Formula; Symmetry; Theory; Unit cell volume [Å³]; Number of atoms in the cell; Volume per atom [Å³]
MnKTe2; I-4m2; r2SCANh; 274.5; 8; 34.31